DFT results

## BaLu2O4 (Pnma), F on O's site, site 4c at 0.39 0.25 0.52, in the growth that favours it most
r2SCAN with HSE06 band edges results
remark: further charges may be stable
formation energy E$_f$ of the defect with charge +1 for a Fermi level at the top of the valence band: -3.20 eV
formation energy E$_f$ of the defect with charge 0 for a Fermi level at the top of the valence band: 1.47 eV

## orthorhombic CaNi$_2$Al (Pmmn)
DFT-r2SCAN results
C$_{abs}$/V of a small sphere in water (400–700 nm): 22 μm²/μm³
C$_{abs}$/V of a small sphere in water (700–1350 nm): 4.9 μm²/μm³

## monoclinic SrRhZn$_{11}$ (C2/m)
DFT-r2SCAN results
ε$_2$ at 3 eV excluding the intraband (Drude) term: 13
ε$_2$ at 5 eV excluding the intraband (Drude) term: 5.3

## Cmcm TaB(111) on Cmcm ScGe2(001)
r2SCAN+rVV10 results
work of separation W$_{sep}$: 3.18 J/m^2
minimum distance across the interface d$_{min}$: 2.07 Å
ΔΦ (TaB relative to ScGe$_2$): 0.27 eV

## monoclinic Cd$_2$Sn$_2$AsP$_3$ (C2)
r2SCAN+rVV10 results
E$_f$: -0.17 eV per atom

## TbMgCo4 (F-43m)
DFT-r2SCAN results
average formation energy E$_f$ for a vacancy set: 1.50 eV

## rhombohedral AgZnF$_3$ (R$\bar{3}$)
DFT-r2SCAN results
modulus of elasticity in shear: 10.7 GPa
modulus of elasticity in tension: 30.7 GPa
negative ratio of transverse to axial strain: 0.44
ρ: 5.56 g/cm3
inverse volume compressibility: 80.8 GPa
universal elastic anisotropy index: 1.4

## double perovskite NaLaMgWO$_6$ (C2/m), electron carriers
HSE06 with spin–orbit coupling results
maximum S²σ/τ at room temperature: 6.7 ×10¹⁰ W/(m K² s)
maximum S²σ/τ at 600 K: 13 ×10¹⁰ W/(m K² s)
maximum S²σ/τ at 900 K: 17 ×10¹⁰ W/(m K² s)

## hexagonal YHS (P$\bar{6}$m2)
DFT-r2SCAN results
mean Bader atomic volume of yttrium: 13.5 Å^3
mean Bader atomic volume of hydrogen: 7.3 Å^3
mean Bader atomic volume of sulfur: 24.7 Å^3

## tetragonal Cu$_5$AlTe$_4$ (I$\bar{4}$2m)
r2SCAN+rVV10 results
E$_f$: -0.04 eV per atom

## Li3BS3 (Pnma), Li vacancy, site 8d at 0.17 0.51 0.6, in the growth that favours it most
r2SCAN with HSE06 band edges results
remark: further charges may be stable
E$_{form}$ (E$_F$ at midgap): 0.18 eV

## Rb2TlBaBr5 (Cmc21)
r2SCAN+rVV10 results
principal EFG component V$_{zz}$ at the Tl site: -13.2 ×10²¹ V/m²
(V$_{xx}$ − V$_{yy}$)/V$_{zz}$ at the Tl site: 0.30
principal EFG component V$_{zz}$ at the Ba site: 4.01 ×10²¹ V/m²
(V$_{xx}$ − V$_{yy}$)/V$_{zz}$ at the Ba site: 0.46
Ba quadrupolar coupling constant C$_Q$ (absolute value): 22.9 MHz
Ba NQR frequency ν$_{NQR}$ (highest line): 11.9 MHz

## orthorhombic Ta$_3$V$_2$Mo (Cmmm)
DFT-r2SCAN results
principal EFG component V$_{zz}$ at the Mo site: 1.56 ×10²¹ V/m²
(V$_{xx}$ − V$_{yy}$)/V$_{zz}$ at the Mo site: 0.52
Mo quadrupolar coupling constant C$_Q$ (absolute value): 0.828 MHz
Mo NQR frequency ν$_{NQR}$ (highest line): 0.237 MHz

## rhombohedral TlErS$_2$(0001) with a trigonal Ge$_2$As$_2$Te$_5$(0001) overlayer
r2SCAN+rVV10 results
work of separation W$_{sep}$: 0.247 J/m^2
minimum distance across the interface d$_{min}$: 3.72 Å
interface dipole Δ: 0.134 eV

## cubic Cs$_2$SnI$_6$(1 1 0) slab (Fm$\bar{3}$m), top layer half a layer of I, then Cs$_2$SnI$_2$
r2SCAN+rVV10 results
outward relaxation of surface I atoms relative to the slab center: -0.02 Å

## monoclinic Y$_4$GeSb$_2$As (P2/m)
r2SCAN+rVV10 results
product of resistivity and electron mean free path along the least favourable axis: 32.4 ×10⁻¹⁶ Ω m²

## hexagonal FrVI$_3$ (P6$_3$/mmc)
r2SCAN+U+rVV10 results
antiferromagnetic transition temperature: 26 K
T$_{MFA}$: 244 K
paramagnetic Curie temperature θ$_p$: -252 K

## orthorhombic La$_5$SbS$_4$ (Immm)
r2SCAN+rVV10 results
La 5d partial density of states at the Fermi level per eV per La atom: 0.73
La 4f partial density of states at the Fermi level per eV per La atom: 0.17
Sb 5s partial density of states at the Fermi level per eV per Sb atom: 0.003
Sb 5p partial density of states at the Fermi level per eV per Sb atom: 0.12
S 3p partial density of states at the Fermi level per eV per S atom: 0.058

## Rb2Cu2TiS4 (P42/mcm), Ti on Cu's site
r2SCAN with HSE06 band edges results
no-phonon line energy for hole trapping by the defect in charge state 0: 1.61 eV
Franck–Condon shift for hole capture at charge 0: 0.26 eV
average phonon energy ⟨ħω⟩ for hole trapping at a defect of charge 0: 33 meV
lower-bound estimate of the Huang–Rhys parameter S for hole trapping in charge state 0: 7.7
ΔE$_b$ (classical, nonradiative hole capture, q = 0): 1.78 eV
free-to-bound emission peak (radiative hole capture, initial q = 0): 1.35 eV

## cubic LaMg$_3$(100) with a tetragonal diplatinum silicide (100) overlayer
r2SCAN+rVV10 results
work of separation W$_{sep}$: 3.09 J/m^2
minimum distance across the interface d$_{min}$: 2.57 Å
ΔΦ (Pt$_2$Si relative to LaMg$_3$): 1.96 eV

## triclinic Co(SO$_4$)F (P$\bar{1}$), at 600 kelvin
r2SCAN+U results
phonon thermal conductivity: 1.8 W/mK
monoisotopic lattice thermal conductivity: 1.8 W/mK
κ$_{lat}$ (grain size 100 nm): 1.7 W/mK
phononic thermal diffusivity: 0.60 mm²/s
volumetric heat capacity at constant volume: 3.01 MJ/(m³ K)
C$_v$-weighted anharmonic phonon linewidth as % of frequency: 6.9

## USiO4 (I41/amd)
r2SCAN+U results
remark: without LO-TO splitting
highest optical phonon frequency at Γ: 911 cm^-1

## trigonal RbScW$_2$O$_8$ (P$\bar{3}$m1)
DFT-r2SCAN results
principal EFG component V$_{zz}$ at the Rb site: -4.41 ×10²¹ V/m²
(V$_{xx}$ − V$_{yy}$)/V$_{zz}$ at the Rb site: 0.00
Rb quadrupolar coupling constant C$_Q$ (absolute value): 14.2 MHz
Rb NQR frequency ν$_{NQR}$ (highest line): 7.12 MHz
principal EFG component V$_{zz}$ at the Sc site: -0.91 ×10²¹ V/m²
(V$_{xx}$ − V$_{yy}$)/V$_{zz}$ at the Sc site: 0.00

## trigonal LaMgNi$_2$Ge$_2$(10$\bar{1}$2) slab (P$\bar{3}$m1), ISPIN = 1
DFT-r2SCAN results
surface formation energy: 1.08 J/m^2

## trigonal CoMnCr$_2$Te$_6$ (P$\bar{3}$1m)
DFT-r2SCAN results
cell volume per atom: 25.3 Å³ per atom

## cubic cuprous oxide (111) deposited on cubic zirconia(111)
r2SCAN+rVV10 with HSE06 band edges results
valence band step from ZrO$_2$ to Cu$_2$O: 2.34 eV
conduction band step from ZrO$_2$ to Cu$_2$O: -0.70 eV

## CsCl-type MnRh, (110) biaxial strain, ε = +2.4%
DFT-HSE06 results
softest optical mode frequency at q = 0 (negative if unstable): 188.3 cm^-1

## tetragonal LaTa$_2$Ru$_2$ (I4/mmm)
DFT-r2SCAN results
modulus of elasticity in shear: 34.5 GPa
modulus of elasticity in tension: 95.9 GPa
negative ratio of transverse to axial strain: 0.39
ρ: 11.2 g/cm3
inverse volume compressibility: 141 GPa
universal elastic anisotropy index: 0.81

## monoclinic Ru$_2$Si (C2/m), Ru$_{Si}^{0}$, 36-site supercell
DFT-r2SCAN results
electronic density of states near the Fermi level (within about 0.4 eV): 0.709 states/eV per atom

## tetragonal SrIr$_4$B$_4$(1 1 0) slab (P4$_2$/n)
DFT-r2SCAN results
surface formation energy: 1.58 J/m^2

## orthorhombic Rh$_2$GeAs (Pmn2$_1$)
DFT-r2SCAN results
Rh 4d partial density of states at the Fermi level per eV per Rh atom: 0.17
Ge 4s partial density of states at the Fermi level per eV per Ge atom: 0.018
Ge 4p partial density of states at the Fermi level per eV per Ge atom: 0.092
As 4s partial density of states at the Fermi level per eV per As atom: 0.023
As 4p partial density of states at the Fermi level per eV per As atom: 0.13

## tetragonal ZrNbWO$_6$(AsO$_4$) (P4$_2$)
r2SCAN+rVV10 results
cell volume per atom: 13.2 Å³ per atom